Calculated properties

## PtRhTa₆ (Pm3̄)
r²SCAN results
calculated band gap: 0.0 eV

## Zn₅Rh₂ (R3̄m)
r²SCAN results
volume: 14 Å³/atom

## ordered Hf₀.₅Zr₀.₅O₂ (Pc), strontium–fluorine complex (Sr(Hf)–F(O)), compositionally ordered alloy
r²SCAN results
metastable transition level above valence band (0/-1): 0.20 eV
metastable transition level above valence band (-1/-2): 4.71 eV

## ScCuNa₂F₇ (Pnma)
r²SCAN results
mean on site force constant (Na): 52 N/m
mean on site force constant (Cu): 249 N/m
mean on site force constant (Sc): 292 N/m
mean on site force constant (F): 108 N/m